Calculated properties

* Ca2RbCl5 in Immm: GGA-PBEsol volume of the conventional unit cell 420.9 Å³, number of atoms in the cell 16, volume per atom 26.31 Å³
* NiCrAs in P-62m: r²SCAN volume of the conventional unit cell (Z = 3) 121.3 Å³
* Ca4AsSe2Cl in I4/mmm: r2SCAN+D3(BJ) volume of the conventional unit cell 409.7 Å³, number of formula units Z 2
* AlGa2In2Sb5 in R3m: PET-OMat-S (machine-learned potential) volume of the conventional unit cell (hexagonal axes) 980.3 Å³, number of atoms in the cell 30
* chalcopyrite zinc tin arsenide: GGA-PBE volume of the conventional unit cell (Z = 4) 421.1 Å³
* Al2Ga2N3Sb in Cmm2: PET-OMat-S (machine-learned potential) volume of the conventional unit cell (16 atoms) 239.0 Å³
* Tl2PtC4N4 in P-1: r²SCAN volume of the conventional unit cell 246.1 Å³, number of atoms in the cell 11
* WAu3 in P63/mmc: PET-OMat-S (machine-learned potential) volume of the conventional unit cell 139.4 Å³, number of formula units Z 2
* Sr2Au2Al in C2/c: r²SCAN volume of the conventional unit cell 528.0 Å³, number of formula units Z 4
* Zn2AgBa in Fm-3m: r²SCAN volume of the conventional unit cell 386.6 Å³, number of formula units Z 4
* Mg2CdSnS4 in Pmm2: vdW-DF volume of the conventional unit cell 224.5 Å³, number of atoms in the cell 8
* TlNa2 in Immm: r²SCAN volume of the conventional unit cell (6 atoms) 170.9 Å³
* RbLaSe2 in R-3m: r2SCAN+rVV10 volume of the conventional unit cell (hexagonal axes, Z = 3) 403.7 Å³
* Na4CaCS in P-6m2: GGA-PBE volume of the conventional unit cell 156.9 Å³, number of formula units Z 1
* rock-salt MgSe in Fm-3m: SCAN volume of the conventional unit cell 162.4 Å³, number of formula units Z 4, volume per atom 20.31 Å³
* TiKCs2F6 in Immm: r2SCAN+U volume of the conventional unit cell (20 atoms) 377.6 Å³